Computed values

With DFT-HSE06, we obtain for a nearest-neighbor S_O–F_O pair in monoclinic HfO2 (remark: a level of F_O–S_O may be missing) a metastable (0/1+) thermodynamic transition level above the valence band edge of 5.39 eV, a metastable (0/1+) thermodynamic transition level below the conduction band edge of 0.30 eV, a metastable (1-/0) thermodynamic transition level above the valence band edge of 5.28 eV and a metastable (1-/0) thermodynamic transition level below the conduction band edge of 0.41 eV.